First-principles data

At the r²SCAN level, Al2Np2O5 (P4/mmm, no. 123) shows a splitting between the top valence band and the next same-spin band of 0.22 eV.

At the r2SCAN+rVV10 level, iron indium selenide (FeIn2Se4) (I-4, no. 82) shows a ΔE_hull of 23 meV/atom, a cohesive energy of 3.57 eV per atom and a crystal density of 5.29 g/cc.